First-principles data

With r2SCAN meta-GGA, we obtain for Cs4ThO4 [I4/mmm] a volume of the conventional unit cell of 407.3 Å³ and a number of atoms in the cell of 18.